Calculated properties

MnTiO4 [Cmmm], temperature: 300 by r²SCAN+U -> 4-phonon to total scattering rate ratio τ_4ph⁻¹/τ_tot⁻¹ for heat-carrying modes (phonon BTE, r2SCAN+U, 300 K) 6.1 %, thermal-conductivity-weighted median phonon mean free path Λ50 at 300 K (Boltzmann transport, r2SCAN with Hubbard U) 41.2 nm
Ni2GeO4 [Fd-3m] by r²SCAN+U+rVV10 -> 4-phonon to total scattering rate ratio τ_4ph⁻¹/τ_tot⁻¹ for heat-carrying modes (phonon BTE, r2SCAN+U, 300 K) 3.0 %, thermal-conductivity-weighted median phonon mean free path Λ50 at 300 K (Boltzmann transport, r2SCAN with Hubbard U) 194.2 nm